## Ca2Co in #12
r2SCAN+rVV10 results
plasma frequency: 2.04 eV
root mean square (RMS) electron velocity on the Fermi surface: 2.51 ×10⁵ m/s
figure of merit ρ0λ: 32.5 ×10⁻¹⁶ Ω m²
ħω_p,min: 1.49 eV
highest plasma frequency ωp in any direction: 2.41 eV
ρλ product along the best axis: 23.3 ×10⁻¹⁶ Ω m²

## BaZn2As2 in #164
r2SCAN results
energy separation ΔE to the next valence band: 0.00 eV

## CaMgPtSn in #36
r2SCAN results
unscreened Drude plasma frequency ħω_p: 3.83 eV
minimum unscreened plasma energy over polarizations: 3.36 eV
energy of the lowest-lying plasmon: 12.44 eV
solar energy absorption of an opaque layer: 46 %
visible light transmission (VLT) through a 10 nm film: 33 %
hyperbolic window width: 0.00 eV

## ordered In0.25Al0.75P in #115, at 0.5 GPa
r2SCAN results
ΔV/V: -0.578 %

## FeAl2TeO8 in #65
r2SCAN+U shifted to the HSE06 gap results
lowest photon energy with direct absorption coefficient α_dir ≥ 1 μm⁻¹: 3.30 eV
theoretical onset–gap separation (E_onset − E_gap): 0.35 eV
lowest photon energy with direct absorption coefficient α_dir ≥ 10 μm⁻¹: 3.85 eV
direct-transition absorption coefficient α(589 nm): 0.00 per μm
limiting efficiency of a 0.5-micrometre-thick solar cell based on the direct absorption spectrum: 2.3 %

## SiSe2 in I-42d
r2SCAN results
net magnetic moment μ: 0.00 Bohr magnetons per atom

## V9TiRe2 in #65
PET-OMat-S (machine-learned potential) results
K0: 193 GPa

## ordered Mg0.125Zn0.875O in #8
r2SCAN results
rms atomic displacement of magnesium per Cartesian direction at 0 K: 0.050 Å
rms atomic displacement of zinc per Cartesian direction at 0 K: 0.043 Å
rms atomic displacement of oxygen per Cartesian direction at 0 K: 0.054 Å

## KMgCuSe2 in #13
LDA results
E_f: -0.89 eV atom⁻¹

## Ba4ScU3O12 in #12
r2SCAN+U results
average QTAIM charge of Ba: 1.57 e
average QTAIM charge of Sc: 2.12 e
average QTAIM charge of U: 2.59 e
average QTAIM charge of O: -1.35 e

## Ca2Rh3Ni in R-3m
r2SCAN results
remark: without LO-TO splitting
ω_max(Γ): 257 cm^-1

## Zr2Ag4Zn3 in #69
r2SCAN results
mean atomic volume: 16.9 A^3/atom